DFT results

At the r2SCAN level, Pd₂LaSb₂ (No. 129) shows a main component V_zz of the EFG tensor at La of 0.80 ×10²¹ V/m², a (V_xx − V_yy)/V_zz at the La site of 0.00, a magnitude of e²qQ/h at the La site of 3.97 MHz and a highest ν_NQR(La) of 0.851 MHz.

According to PBEsol, Ni₇RuSi₈ (No. 8) has an average DOS within approximately ±0.4 eV of the Fermi level of 0.285 states/eV per atom.

According to GFN1-xTB (tight binding), Co₃Si (No. 194) (+1.2% [0001] uniaxial strain) has a min. optical phonon freq. at Γ (imag. as negative) of 111.3 cm-1.

According to MS2, MoCr₃V₆ (No. 38) (remark: doubtful: it includes the strain energy of another functional's geometry) has a formation energy referenced to the I4/mmm phases of V₃Cr₂ and V₃Mo₂ of 21.26 meV/atom.

At the r2SCAN level, RhHoGe₂ (No. 71) shows a shear modulus of elasticity of 53.2 GPa, a modulus of elasticity in tension of 140 GPa, a Poisson ratio (ν) of 0.31, a ρ of 9.23 g/cm³, a bulk modulus under hydrostatic loading of 125 GPa and an elastic anisotropy index Aᵁ of 0.56.

At the r2SCAN+U level, Fe₅O₃F₇ (No. 5) shows an average partial charge on iron by Bader partitioning of 1.84 e, an average partial charge on oxygen by Bader partitioning of -1.22 e and an average partial charge on fluorine by Bader partitioning of -0.79 e.

At the r2SCAN level, AlCu (No. 8) shows an average partial charge on copper by Bader partitioning of -1.17 e and an average partial charge on aluminum by Bader partitioning of 1.17 e.

According to r2SCAN, AcHF₁₀B₂ (No. 11) has a band-gap shift per unit pressure of 79.7 meV/GPa, a calculated ∂E_g/∂(ln V) of -2.43 eV, a calculated derivative of the smallest direct gap with respect to ln V of -2.42 eV and a bulk modulus under hydrostatic loading of 30.5 GPa.

At the r2SCAN+rVV10 level, AgK₃Te₄ (No. 71) shows an Ag 4d contribution to N(E_F) in states per eV per Ag atom of 0.18, a Te 5s contribution to N(E_F) in states per eV per Te atom of 0.022 and a Te 5p contribution to N(E_F) in states per eV per Te atom of 0.50.

At the r2SCAN level, Rh₆CrW (No. 123) shows an average Bader volume of W of 12.9 Å^3, an average Bader volume of Cr of 9.8 Å^3 and an average Bader volume of Rh of 14.7 Å^3.

At the r2SCAN+U level, Ba4Mo3O10 (I4/mmm) shows a calculated bandgap of 0.75 eV.

According to SCAN+rVV10, ZrAuZn4 (P6/mmm) has an average DOS within approximately ±0.2 eV of the Fermi level of 0.357 states/eV per atom.

At the r2SCAN+rVV10 with HSE06 band edges level, the LiF(001) (rock salt type)/Ca(001) interface shows an electron Schottky barrier of 3.71 eV.

At the r2SCAN level, RbK₃Se₂O₈ (No. 164) shows a valence-band separation E_v1 − E_v2 of 0.00 eV.

At the HSE12s level, W₂InScO₈ (No. 164) shows a calculated lowest direct band-gap energy E_dir of 4.920 eV.

According to r2SCAN, Cu₄ZrY₃ (No. 123) has a local magnetic moment on Zr of 0.17 μ_B.

At the r2SCAN level, Ga₂Zn₂O₅ (No. 160) shows a Pugh's ductility index (B/G) of 3.47, a v_l of 6.55 km s⁻¹, a shear sound velocity of 2.99 km s⁻¹, a mean sound speed of 3.37 km s⁻¹, a Debye temperature of 453 K and a theoretical minimum κ_L of 1.4 W/m·K.

According to HISS, ZnWO4 (P2/c) has a calculated largest E_g near the Fermi energy of 5.333 eV and a calculated energy of the lowest unoccupied state relative to the highest occupied state of 5.333 eV.

According to r2SCAN, TiNb (P21/m) has an average Bader volume of Ti of 13.4 Å^3 and an average Bader volume of Nb of 21.8 Å^3.

According to r2SCAN, TaGe (No. 198) has an incompressibility of 188 GPa.

According to HSE06, VZr₁₁O₂₄ (No. 1) has a calculated bandgap of 3.38 eV.

At the r2SCAN level, SnTiZr₂O₈ (No. 3) shows a first-neighbor distance r(Ti–O) of 1.87 Å, a first-neighbor distance r(Zr–O) of 2.01 Å and a first-neighbor distance r(Sn–O) of 2.03 Å.

At the r2SCAN level, CrB-type AlZr (No. 63) shows a superconducting Tc (mu* = 0.10) of 1.2 K and a superconducting Tc (mu* = 0.16) of 0.24 K.

At the OFR2 level, SnVS₂Se₂ (No. 164) ((0001)-plane biaxial strain: +2%) shows an average DOS within approximately ±0.2 eV of the Fermi level of 0.428 states/eV per atom, a spin polarization near E_F of 76.99 % and a maximum local spin moment of 1.377 μ_B.